Calculated properties

Calculations on HgZnTe2 (space group P-4m2) with PBE yield a conventional cell volume of 131.8 Å³ and a number of atoms in the cell of 4.
Calculations on triclinic C32H28Cu2N4O12 (space group P-1) with r2SCAN+rVV10 yield a conventional cell volume (Z = 1) of 736.3 Å³.
With rVV10, we obtain for monoclinic Hf2 Se8 Sn1 V1 (space group P2/m) (remark: not the ground state) a conventional cell volume (12 atoms) of 300.5 Å³.
Calculations on tetragonal Au3 Mn1 Pd4 (space group I4/mmm) with r²SCAN yield a conventional cell volume (Z = 2) of 253.4 Å³.
With r2SCAN+rVV10, we obtain for rhombohedral Cl6 Pd1 Zn1 (space group R3) a conventional cell volume (hexagonal axes, 24 atoms) of 541.9 Å³.
Calculations on monoclinic Ag6 O8 Re2 S1 Te1 (space group P2_1) with r²SCAN yield a conventional cell volume (36 atoms) of 691.9 Å³ and a volume per atom of 19.22 Å³.
Calculations on orthorhombic In1 Se1 Sn2 Te2 (space group Imm2) with r²SCAN yield a conventional cell volume (Z = 2) of 365.4 Å³.
With PBEsol, we obtain for monoclinic K2 Nb1 O6 Ta1 (space group Pm) a conventional cell volume of 127.5 Å³ and a number of formula units Z of 1.
With HSE06, we obtain for monoclinic Ag2 In1 O4 Ti1 (space group C2/m) (remark: not the ground state) a conventional cell volume of 222.4 Å³, a number of atoms in the cell of 16 and a volume per atom of 13.90 Å³.
Calculations on monoclinic As1 Ge2 Mg2 P3 (space group C2) with HSE06 yield a conventional cell volume of 362.6 Å³ and a number of atoms in the cell of 16.
With vdW-DF2, we obtain for orthorhombic Al5 As1 Sb4 (space group Imm2) a conventional cell volume (20 atoms) of 623.7 Å³.
Calculations on cubic Fe1 In3 Mg1 (space group Pm-3m) with r²SCAN (remark: not the ground state; doubtful) yield a conventional cell volume (5 atoms) of 120.3 Å³.
With MACE-MPA-0 (machine-learned potential), we obtain for chalcopyrite AgInSe2 (space group I-42d) a conventional cell volume of 466.4 Å³ and a number of atoms in the cell of 16.
Calculations on Zn2Cd2SeTe3 (space group Amm2) with PET-MAD-S 1.6 (machine-learned potential) yield a conventional cell volume of 482.7 Å³, a number of formula units Z of 2 and a volume per atom of 30.17 Å³.
Calculations on tetragonal C2 Tl2 V3 Y3 (space group P-4m2) with PBE (remark: doubtful) yield a conventional cell volume (10 atoms) of 188.6 Å³ and a volume per atom of 18.86 Å³.
Calculations on orthorhombic Ir1 Mg1 Zn2 (space group Cmcm) with r²SCAN yield a conventional cell volume (16 atoms) of 261.4 Å³ and a volume per atom of 16.34 Å³.